monoclinic iron germanide (Fe13Ge2) in C2/m, (110) slab by DFT-r2SCAN → E_surf 2.27 J/m2
rhombohedral HfGe2Si3N8 in R-3m, neutral antisite Si on the Ge sublattice, 28-atom supercell, elemental reference states by DFT-r2SCAN → E_f -1.90 eV